First-principles data

AuAg2Cl3 [Cmcm] / SevenNet-0 (machine-learned potential) (remark: doubtful: it relaxed to a cell whose proportions differ from the given one's by over 8%) / volume of the conventional unit cell 559.7 Å³ / number of atoms in the cell 24 / volume per atom 23.32 Å³
Pt3AlSi5 [C2/c] / r2SCAN meta-GGA / volume of the conventional unit cell 574.6 Å³ / number of formula units Z 4
Cs2ZrGe2O7 [C2/c] / r2SCAN meta-GGA / volume of the conventional unit cell 789.6 Å³ / number of atoms in the cell 48
Bi12Se19 [P21/m] / r2SCAN+rVV10 / volume of the conventional unit cell (62 atoms) 1836 Å³ / volume per atom 29.61 Å³
SrMg2H6 [P4/mmm] / r2SCAN+rVV10 / volume of the conventional unit cell (9 atoms) 113.3 Å³
ordered BaMg0.5Cd0.5Ga3 [C222] / PET-OMAD-S (machine-learned potential) / volume of the conventional unit cell (20 atoms) 460.8 Å³
BaZnSnSe4 [P31] / r2SCAN meta-GGA / volume of the conventional unit cell 647.6 Å³ / number of atoms in the cell 21
C20S2F14 [C2/m] / r2SCAN+rVV10 / volume of the conventional unit cell (Z = 2) 843.8 Å³
Ge4Si [C2/m] / r2SCAN meta-GGA / volume of the conventional unit cell 444.0 Å³ / number of formula units Z 4
Ca3Ga [P21/m] / r2SCAN meta-GGA / volume of the conventional unit cell (Z = 2) 279.0 Å³
TiRh2Zn [Fm-3m] / rMS-RPBEl / volume of the conventional unit cell 222.5 Å³ / number of formula units Z 4
rock salt barium sulphide [Fm-3m] / r2SCAN meta-GGA / volume of the conventional unit cell (Z = 4) 264.8 Å³
Sr4CaCu [P4/mmm] / r2SCAN+D3(BJ) / volume of the conventional unit cell 251.6 Å³ / number of formula units Z 1
Ta2WGeSi5 [C2] / DFT (PBEsol) / volume of the conventional unit cell 256.0 Å³ / number of formula units Z 2
Zn2PbSeS3 [Cm] / HSE06 hybrid DFT / volume of the conventional unit cell 340.9 Å³ / number of atoms in the cell 14
MgFeCrO4 [Cmc21] / r2SCAN meta-GGA / volume of the conventional unit cell (56 atoms) 578.5 Å³ / volume per atom 10.33 Å³
BaTeF6 [C2/m] / rev-vdW-DF2 / volume of the conventional unit cell 426.2 Å³ / number of formula units Z 2 / volume per atom 26.64 Å³
GeSb2STe3 [R3m] / rev-vdW-DF2 / volume of the conventional unit cell (hexagonal axes, Z = 3) 606.6 Å³ / volume per atom 28.89 Å³
Bi (bismuth) [Fm-3m] / DFT (PBEsol) / volume of the conventional unit cell 120.6 Å³ / number of atoms in the cell 4 / volume per atom 30.15 Å³
AgFeOF2 [P63/mmc] / r2SCAN+U / volume of the conventional unit cell (10 atoms) 132.8 Å³
Heusler Mn2VGa / revTPSS / volume of the conventional unit cell (Z = 4) 190.4 Å³ / volume per atom 11.90 Å³
CaMgIn [Pnma] / DFT (PBEsol) / volume of the conventional unit cell (Z = 4) 321.5 Å³
ordered Sn0.5Si0.5O2 [Cmmm] / DFT (PBEsol) / volume of the conventional unit cell (12 atoms) 119.4 Å³
KN3 (potassium azide) [P4/mmm] / DFT-LDA / volume of the conventional unit cell (Z = 1) 61.39 Å³
MgBe3O4 [Pca21] / HSE06 hybrid DFT / volume of the conventional unit cell 246.7 Å³ / number of formula units Z 4
ScSn [I41/amd] / r2SCAN meta-GGA / volume of the conventional unit cell 181.3 Å³ / number of atoms in the cell 8
Ag3BiSe4 [Amm2] / r2SCAN meta-GGA / volume of the conventional unit cell 418.4 Å³ / number of atoms in the cell 16 / volume per atom 26.15 Å³
LaGa2AlS6 [C2/c] / r2SCAN meta-GGA / volume of the conventional unit cell (40 atoms) 940.8 Å³ / volume per atom 23.52 Å³
ordered ZrTa1.5Nb0.5N3 [P-6m2] / DFT (PBEsol) / volume of the conventional unit cell (12 atoms) 129.8 Å³
TiZr2Al [I4/mmm] / optB88-vdW / volume of the conventional unit cell 158.6 Å³ / number of atoms in the cell 8
cubic Laves phase HfV2 / PET-OMat (a learned potential that was trained on PBE), at its own relaxed structure and not DFT's (remark: in space group I4_1/amd) / volume of the conventional unit cell 392.2 Å³ / number of atoms in the cell 24
AgBiS2 (silver bismuth disulfide) [R-3m] / DFT-LDA / volume of the conventional unit cell (hexagonal axes, Z = 3) 250.3 Å³ / volume per atom 20.86 Å³